1. GaAlAsSb (space group P3m1): PBEsol+D3(BJ) conventional cell volume (4 atoms) 99.89 Å³, volume per atom 24.97 Å³